With DFT-r2SCAN, we obtain for AlCuHg<sub>2</sub>S<sub>4</sub> (I-4, #82) an average Bader volume of Cu of 14.0 Å3, an average Bader volume of Hg of 24.2 Å3, an average Bader volume of Al of 5.4 Å3 and an average Bader volume of S of 26.7 Å3. Calculations on a slab cut parallel to the (110) plane of Au<sub>2</sub>InTh (about 12 Å thick, with Hg for the outermost Au) with DFT-PBEsol (remark: doubtful) yield a density of states within about 0.2 eV of the Fermi energy of 0.549 states/eV per atom. Calculations on Ga<sub>2</sub>GeS<sub>6</sub>Sn (Fdd2, #43) with rev-vdW-DF2 yield a formation enthalpy of -0.53 eV atom⁻¹. Calculations on LaO<sub>6</sub>PdSb (P312, #149) with DFT-r2SCAN yield a frequency of the most intense Raman mode of 583 1/cm, a percent of the area under the Raman spectrum due to the strongest band of 31, a Raman scattering efficiency S of the strongest mode of 730 ×10⁻⁹ per cm per sr, a spectrally integrated Raman efficiency (all bands) of 2400 ×10⁻⁹ per cm per sr and an average high-frequency dielectric constant ε<sub>∞</sub> of 4.96. Calculations on a V_Hg center in stannite Cu₂HgSnTe₄ with r2SCAN+rVV10 with HSE06 band edges (remark: further charges may be stable) yield a (0/−1) charge transition level above the VBM of 0.03 eV, a (0/−1) charge transition level below the CBM of 0.36 eV, a (−1/−2) charge transition level above the VBM of 0.10 eV and a (−1/−2) charge transition level below the CBM of 0.29 eV. Calculations on SeY<sub>2</sub>Zn<sub>2</sub> (R-3m, #166) with DFT-r2SCAN yield a density of electronic states at ε<sub>F</sub> of 0.76 per eV per atom. With DFT-HSE06, we obtain for Al<sub>2</sub>As<sub>2</sub>In<sub>3</sub>N<sub>3</sub> (R3m, #160) a computed electronic band gap of 0.00 eV. With GW (G0W0 from r2SCAN), we obtain for AsCaRb (P4/nmm, #129) a computed electronic band gap of 2.58 eV.